Simulation summary

FeB-type lanthanum monosilicide
functional: r2SCAN meta-GGA
total magnetic moment: 0.00 μB per formula unit

BaBe(PO4)F (space group Cc)
functional: r2SCAN+rVV10
total magnetic moment: 0.00 μB per formula unit

InPd2Si (space group P21/m, #11)
functional: r2SCAN meta-GGA
total magnetic moment: 0.00 μB per formula unit

GaCuTi6 (space group I4/mmm, #139)
functional: r2SCAN meta-GGA
total magnetic moment: 0.03 μB per formula unit